Calculated properties

## Ru<sub>2</sub>MoAl<sub>7</sub>Co in Cm
PET-OMat-S (machine-learned potential) results
volume of the conventional unit cell (22 atoms): 312.5 Å³
volume per atom: 14.21 Å³

## Ba<sub>2</sub>RuTlO<sub>6</sub> in Fm-3m
MACE-MPA-0 (machine-learned potential) results
remark: not the ground state
cell volume V: 608.0 Å³
number of atoms in the cell: 40

## Sn2SeTe3 in P3m1
rev-vdW-DF2 results
unit cell volume: 183.6 Å³
number of formula units Z: 1
volume per atom: 30.59 Å³

## BaSr in P-3m1
DFT-LDA results
unit cell volume: 205.5 Å³
number of formula units Z: 2

## CuGaSi2P4 in I-42m
r2SCAN meta-GGA results
cell volume V (16 atoms): 293.6 Å³

## ZnAl2SiN4 in Pm
r2SCANh results
volume of the conventional unit cell: 82.59 Å³
number of atoms in the cell: 8

## FeGa<sub>2</sub>Al<sub>6</sub> in P-62m
r2SCAN meta-GGA results
unit-cell volume (9 atoms): 138.9 Å³

## CaLaNi in I4mm
MACE-MPA-0 (machine-learned potential) results
conventional cell volume: 171.6 Å³
number of atoms in the cell: 6
volume per atom: 28.61 Å³